Calculated properties

Crystal & Symmetry & Method & Result \\
\hline
VAgNa$_4$Cl$_8$ & Cmmm, No. 65 & r2SCAN+U+rVV10 & principal component of the electric field gradient at the sodium site 0.25 ×10²¹ V/m²; EFG asymmetry (Na) 0.37; magnitude of C$_Q$(Na) 0.622 MHz; highest zero-field quadrupole resonance frequency of the Na nuclei 0.318 MHz; principal component of the electric field gradient at the silver site 5.99 ×10²¹ V/m²; EFG asymmetry (Ag) 0.94 \\
NaLaCr2O8 & I-4m2 & r2SCAN & principal component of the electric field gradient at the sodium site 0.32 ×10²¹ V/m²; EFG asymmetry (Na) 0.00; magnitude of C$_Q$(Na) 0.796 MHz; highest zero-field quadrupole resonance frequency of the Na nuclei 0.398 MHz; principal component of the electric field gradient at the lanthanum site 0.89 ×10²¹ V/m²; EFG asymmetry (La) 0.00 \\
Tl₂Pd₂US₄ & No. 12 & r2SCAN & principal component of the electric field gradient at the thallium site -16.6 ×10²¹ V/m²; EFG asymmetry (Tl) 0.12 \\
NiHf$_3$Ge$_3$ & C2/m, No. 12 & r2SCAN & principal component of the electric field gradient at the nickel site 1.75 ×10²¹ V/m²; EFG asymmetry (Ni) 0.84; magnitude of C$_Q$(Ni) 6.85 MHz; highest zero-field quadrupole resonance frequency of the Ni nuclei 3.80 MHz \\
Cr$_2$CoBaO$_8$ & C2/m, No. 12 & r2SCAN+U & principal component of the electric field gradient at the barium site -16.0 ×10²¹ V/m²; EFG asymmetry (Ba) 0.03; magnitude of C$_Q$(Ba) 91.5 MHz; highest zero-field quadrupole resonance frequency of the Ba nuclei 45.8 MHz; principal component of the electric field gradient at the cobalt site 9.15 ×10²¹ V/m²; EFG asymmetry (Co) 0.50 \\
VZrB$_4$ & Pbam, No. 55 & r2SCAN & principal component of the electric field gradient at the zirconium site -4.35 ×10²¹ V/m²; EFG asymmetry (Zr) 0.09; magnitude of C$_Q$(Zr) 18.5 MHz; highest zero-field quadrupole resonance frequency of the Zr nuclei 5.55 MHz; principal component of the electric field gradient at the vanadium site -3.06 ×10²¹ V/m²; EFG asymmetry (V) 0.50 \\
Nb5GaGe2 & I4/mcm & r2SCAN & principal component of the electric field gradient at the gallium site 4.32 ×10²¹ V/m²; EFG asymmetry (Ga) 0.00; magnitude of C$_Q$(Ga) 17.9 MHz; highest zero-field quadrupole resonance frequency of the Ga nuclei 8.93 MHz; principal component of the electric field gradient at the germanium site 7.50 ×10²¹ V/m²; EFG asymmetry (Ge) 0.33 \\
SnGaRu$_2$La$_2$ & Cm, No. 8 & r2SCAN & principal component of the electric field gradient at the gallium site -9.94 ×10²¹ V/m²; EFG asymmetry (Ga) 0.98; magnitude of C$_Q$(Ga) 41.1 MHz; highest zero-field quadrupole resonance frequency of the Ga nuclei 23.6 MHz; principal component of the electric field gradient at the tin site 16.3 ×10²¹ V/m²; EFG asymmetry (Sn) 0.91 \\
KLiV2O6 & C2/c & r2SCAN & principal component of the electric field gradient at the potassium site 2.22 ×10²¹ V/m²; EFG asymmetry (K) 0.23; magnitude of C$_Q$(K) 3.23 MHz; highest zero-field quadrupole resonance frequency of the K nuclei 1.63 MHz; principal component of the electric field gradient at the lithium site -0.101 ×10²¹ V/m²; EFG asymmetry (Li) 0.35 \\
Mg$_2$BaF$_8$ & C2/m, No. 12 & r2SCAN & principal component of the electric field gradient at the barium site -5.92 ×10²¹ V/m²; EFG asymmetry (Ba) 0.38; magnitude of C$_Q$(Ba) 33.8 MHz; highest zero-field quadrupole resonance frequency of the Ba nuclei 17.3 MHz; principal component of the electric field gradient at the magnesium site 1.41 ×10²¹ V/m²; EFG asymmetry (Mg) 0.72 \\
GaYBa$_2$Te$_5$ & Cmc2$_1$, No. 36 & r2SCAN+rVV10 & principal component of the electric field gradient at the yttrium site 1.19 ×10²¹ V/m²; EFG asymmetry (Y) 0.88; principal component of the electric field gradient at the gallium site -4.00 ×10²¹ V/m²; EFG asymmetry (Ga) 0.39; magnitude of C$_Q$(Ga) 16.5 MHz; highest zero-field quadrupole resonance frequency of the Ga nuclei 8.47 MHz \\
Ra3Gd2MoO9 & P-3m1 & r2SCAN & principal component of the electric field gradient at the gadolinium site -0.47 ×10²¹ V/m²; EFG asymmetry (Gd) 0.00; magnitude of C$_Q$(Gd) 14.3 MHz; highest zero-field quadrupole resonance frequency of the Gd nuclei 7.16 MHz; principal component of the electric field gradient at the molybdenum site 1.24 ×10²¹ V/m²; EFG asymmetry (Mo) 0.00 \\
SnCa$_2$S$_4$ & Pbam, No. 55 & r2SCAN & principal component of the electric field gradient at the calcium site 1.95 ×10²¹ V/m²; EFG asymmetry (Ca) 0.90; magnitude of C$_Q$(Ca) 1.92 MHz; highest zero-field quadrupole resonance frequency of the Ca nuclei 0.376 MHz; principal component of the electric field gradient at the tin site -11.7 ×10²¹ V/m²; EFG asymmetry (Sn) 0.26 \\
Pt$_8$Rh$_2$V & C2/m, No. 12 & r2SCAN & principal component of the electric field gradient at the rhodium site 1.45 ×10²¹ V/m² \\
Ni4Sb3Se5 & R3 & r2SCAN & principal component of the electric field gradient at the antimony site 27.1 ×10²¹ V/m²; EFG asymmetry (Sb) 0.22; magnitude of C$_Q$(Sb) 355 MHz; highest zero-field quadrupole resonance frequency of the Sb nuclei 106 MHz \\
Sc$_2$O$_2$Te & P6$_3$/mmc, No. 194 & r2SCAN & principal component of the electric field gradient at the scandium site -1.13 ×10²¹ V/m²; EFG asymmetry (Sc) 0.00; magnitude of C$_Q$(Sc) 6.00 MHz; highest zero-field quadrupole resonance frequency of the Sc nuclei 1.29 MHz; principal component of the electric field gradient at the oxygen site -2.38 ×10²¹ V/m²; EFG asymmetry (O) 0.00 \\
PrAgAl₂ & No. 166 & r2SCAN & principal component of the electric field gradient at the aluminum site 1.16 ×10²¹ V/m²; EFG asymmetry (Al) 0.02; magnitude of C$_Q$(Al) 4.11 MHz; highest zero-field quadrupole resonance frequency of the Al nuclei 1.23 MHz \\
SnZnAgSc & Pmmm, No. 47 & r2SCAN & principal component of the electric field gradient at the zinc site 2.63 ×10²¹ V/m²; EFG asymmetry (Zn) 0.40; magnitude of C$_Q$(Zn) 7.76 MHz; highest zero-field quadrupole resonance frequency of the Zn nuclei 2.26 MHz; principal component of the electric field gradient at the tin site 21.4 ×10²¹ V/m²; EFG asymmetry (Sn) 0.07 \\
Ga$_4$YCa & P6/mmm, No. 191 & r2SCAN & principal component of the electric field gradient at the calcium site -0.02 ×10²¹ V/m²; principal component of the electric field gradient at the yttrium site 2.46 ×10²¹ V/m²; EFG asymmetry (Y) 0.00; principal component of the electric field gradient at the gallium site 2.54 ×10²¹ V/m²; EFG asymmetry (Ga) 0.00; magnitude of C$_Q$(Ga) 10.5 MHz \\
paradamite (Zn$_2$AsO$_5$H) & - & r2SCAN & principal component of the electric field gradient at the hydrogen site 3.83 ×10²¹ V/m²; EFG asymmetry (H) 0.03; magnitude of C$_Q$(H) 0.265 MHz; highest zero-field quadrupole resonance frequency of the H nuclei 0.200 MHz; principal component of the electric field gradient at the arsenic site -2.61 ×10²¹ V/m²; EFG asymmetry (As) 0.63 \\
ZnPdY & P-62m, No. 189 & r2SCAN & principal component of the electric field gradient at the yttrium site -0.69 ×10²¹ V/m²; EFG asymmetry (Y) 0.64; principal component of the electric field gradient at the zinc site 1.19 ×10²¹ V/m²; EFG asymmetry (Zn) 0.70; magnitude of C$_Q$(Zn) 3.50 MHz; highest zero-field quadrupole resonance frequency of the Zn nuclei 0.973 MHz \\
MnCrSnCl6 & Cc & r2SCAN+U+rVV10 & principal component of the electric field gradient at the manganese site 1.93 ×10²¹ V/m²; EFG asymmetry (Mn) 0.22; magnitude of C$_Q$(Mn) 15.4 MHz; highest zero-field quadrupole resonance frequency of the Mn nuclei 4.58 MHz; principal component of the electric field gradient at the chromium site -6.89 ×10²¹ V/m²; EFG asymmetry (Cr) 0.15 \\
RbErSeO$_3$Cl$_2$ & P2$_1$/c, No. 14 & r2SCAN & principal component of the electric field gradient at the rubidium site 3.79 ×10²¹ V/m²; EFG asymmetry (Rb) 0.82; magnitude of C$_Q$(Rb) 12.2 MHz; highest zero-field quadrupole resonance frequency of the Rb nuclei 6.76 MHz; principal component of the electric field gradient at the selenium site -35.7 ×10²¹ V/m²; EFG asymmetry (Se) 0.14 \\
GaFeBi$_2$O$_6$ & P2$_1$/c, No. 14 & r2SCAN+U & principal component of the electric field gradient at the bismuth site -14.3 ×10²¹ V/m²; EFG asymmetry (Bi) 0.01; magnitude of C$_Q$(Bi) 146 MHz; highest zero-field quadrupole resonance frequency of the Bi nuclei 24.3 MHz; principal component of the electric field gradient at the iron site 0.54 ×10²¹ V/m²; EFG asymmetry (Fe) 0.44 \\
Ba$_6$Se$_3$SBr$_2$ & C2/m, No. 12 & r2SCAN+rVV10 & principal component of the electric field gradient at the sulfur site -0.74 ×10²¹ V/m²; EFG asymmetry (S) 0.00; magnitude of C$_Q$(S) 1.25 MHz; highest zero-field quadrupole resonance frequency of the S nuclei 0.624 MHz; principal component of the electric field gradient at the bromine site -1.41 ×10²¹ V/m²; EFG asymmetry (Br) 0.06 \\
Ag$_4$Sc$_4$La$_5$ & I4/m, No. 87 & r2SCAN & principal component of the electric field gradient at the scandium site 2.19 ×10²¹ V/m²; EFG asymmetry (Sc) 0.23; magnitude of C$_Q$(Sc) 11.6 MHz; highest zero-field quadrupole resonance frequency of the Sc nuclei 2.48 MHz; principal component of the electric field gradient at the silver site -8.98 ×10²¹ V/m²; EFG asymmetry (Ag) 0.93 \\
InCu$_4$Pd$_7$ & P-1, No. 2 & r2SCAN & principal component of the electric field gradient at the indium site 4.68 ×10²¹ V/m²; EFG asymmetry (In) 0.44; magnitude of C$_Q$(In) 87.5 MHz; highest zero-field quadrupole resonance frequency of the In nuclei 14.3 MHz \\
VSbP$_2$O$_8$ & P2$_1$/m, No. 11 & r2SCAN+U & principal component of the electric field gradient at the vanadium site -11.5 ×10²¹ V/m²; EFG asymmetry (V) 0.89; magnitude of C$_Q$(V) 14.5 MHz; highest zero-field quadrupole resonance frequency of the V nuclei 2.85 MHz; principal component of the electric field gradient at the antimony site -27.3 ×10²¹ V/m²; EFG asymmetry (Sb) 0.27 \\
t-ZrO$_2$ & - & r2SCAN & principal component of the electric field gradient at the zirconium site 5.98 ×10²¹ V/m²; EFG asymmetry (Zr) 0.00; magnitude of C$_Q$(Zr) 25.4 MHz; highest zero-field quadrupole resonance frequency of the Zr nuclei 7.63 MHz; principal component of the electric field gradient at the oxygen site 0.86 ×10²¹ V/m²; EFG asymmetry (O) 0.05 \\
SrP$_2$ & P2$_1$/m, No. 11 & r2SCAN & principal component of the electric field gradient at the strontium site -1.19 ×10²¹ V/m²; EFG asymmetry (Sr) 0.37; magnitude of C$_Q$(Sr) 8.75 MHz; highest zero-field quadrupole resonance frequency of the Sr nuclei 1.44 MHz \\
Ga$_3$Cu$_4$MgSr$_2$ & P-4m2, No. 115 & r2SCAN & principal component of the electric field gradient at the strontium site 1.48 ×10²¹ V/m²; EFG asymmetry (Sr) 0.16; magnitude of C$_Q$(Sr) 10.9 MHz; highest zero-field quadrupole resonance frequency of the Sr nuclei 1.81 MHz; principal component of the electric field gradient at the magnesium site 0.65 ×10²¹ V/m²; EFG asymmetry (Mg) 0.00 \\
Rb2K(CO3)2 & C2/m & r2SCAN & principal component of the electric field gradient at the rubidium site 4.45 ×10²¹ V/m²; EFG asymmetry (Rb) 0.03; magnitude of C$_Q$(Rb) 14.4 MHz; highest zero-field quadrupole resonance frequency of the Rb nuclei 7.18 MHz; principal component of the electric field gradient at the potassium site -1.49 ×10²¹ V/m²; EFG asymmetry (K) 0.53 \\